Calculated properties

crystal, space group, functional, result
Ba₂Ag₂Au₄Al, "I4/mmm, no. 139", r2SCAN, cell volume V (18 atoms) 437.9 Å³
CsDyHgTe3, Cmcm, HSE06+D3, conventional cell volume 826.1 Å³; number of atoms in the cell 24
MgIn2Se4, P21/m, r2SCAN+rVV10, volume of the unit cell 384.0 Å³; number of atoms in the cell 14; volume per atom 27.43 Å³
Cu₁₃NiO₈, "Cm, no. 8", r2SCAN, conventional cell volume (Z = 2) 557.9 Å³
Sc₄As₂PSe, "P4/mmm, no. 123", HSEsol, unit cell volume 154.6 Å³; number of atoms in the cell 8; volume per atom 19.33 Å³
Cs₂MgI₄, "P2₁/m, no. 11", r2SCAN, unit cell volume (Z = 2) 700.7 Å³; volume per atom 50.05 Å³
Sb, Pm-3m, PBEsol+D3(BJ), unit cell volume (1 atom) 27.29 Å³
ordered Ba₀.₂₅Sr₀.₇₅LiSb, "C2/m, no. 12", r2SCAN, unit cell volume 700.2 Å³; number of atoms in the cell 24; volume per atom 29.17 Å³
BaSr₂Cd₄, "Immm, no. 71", r2SCAN, unit cell volume 484.8 Å³; number of formula units Z 2
Mg2WMoO6, P21/c, r2SCAN+U, volume of the conventional unit cell 216.2 Å³; number of atoms in the cell 20
La₂Ti₃O₉, "Cm, no. 8", r2SCAN, cell volume (112 atoms) 1401 Å³
CH3Cl, Cmc21, HSE06+D3, unit-cell volume (20 atoms) 245.8 Å³; volume per atom 12.29 Å³
Cu2BeO4, Fd-3m, r2SCAN, volume of the unit cell 486.6 Å³; number of formula units Z 8
SnGe, Cm, r2SCAN, conventional cell volume (20 atoms) 576.2 Å³
ordered ZnSi₀.₂₅Ge₀.₇₅N₂, "P1, no. 1", r2SCAN+D3(BJ), unit-cell volume 184.5 Å³; number of atoms in the cell 16; volume per atom 11.53 Å³
InGa4N2As3, R3m, PET-OMat-S (machine-learned potential), cell volume (hexagonal axes) 590.2 Å³; number of atoms in the cell 30; volume per atom 19.68 Å³
KPdCrF₆, "R3, no. 146", r2SCAN+U, "volume of the conventional unit cell (hexagonal axes, 27 atoms) 402.3 Å³"
Sc₂NaAgTe₄, "Ima2, no. 46", HSE06, unit cell volume (Z = 4) 887.2 Å³
HfZr₂N₃, "P2/m, no. 10", PET-MAD-S 1.6 (machine-learned potential), unit cell volume (Z = 2) 143.9 Å³; volume per atom 11.99 Å³
W₄Re₃Ru, "Im3̄m, no. 229", HSE06, unit cell volume (16 atoms) 243.2 Å³
CoNiIn₂, "P4/mmm, no. 123", LDA, cell volume (4 atoms) 57.17 Å³; volume per atom 14.29 Å³
Rb3I2, R32, rev-vdW-DF2, cell volume (hexagonal axes) 1796 Å³; number of atoms in the cell 30
ZrSe₂, "P6₃mc, no. 186", r2SCAN+rVV10, volume of the conventional unit cell 156.1 Å³; number of atoms in the cell 6
KAuS₂, "P4/mbm, no. 127", SCAN, volume of the unit cell (8 atoms) 196.2 Å³
In3GaP4, Cm, GFN1-xTB (tight binding), unit cell volume 405.1 Å³; number of atoms in the cell 16
Al₆C₃N₂, "R3̄m, no. 166", PBEsol, "unit cell volume (hexagonal axes, 33 atoms) 370.4 Å³"
Nb₂WGe₆, "C222, no. 21", mBEEF, unit-cell volume (18 atoms) 276.3 Å³
BiRhRuO6, P312, r2SCAN, unit cell volume 112.5 Å³; number of formula units Z 1; volume per atom 12.50 Å³
VCr₂AlC₂, "P6₃/mmc, no. 194", r2SCAN, unit cell volume (Z = 2) 129.7 Å³; volume per atom 10.81 Å³
Pb₂SSe, "P3m1, no. 156", TPSS, unit cell volume 138.7 Å³; number of formula units Z 1
AlB₃N₄, "Imm2, no. 44", PBE+D3(BJ), cell volume (Z = 4) 320.8 Å³
RhNiP, P4/nmm, r2SCAN, cell volume 71.08 Å³; number of formula units Z 2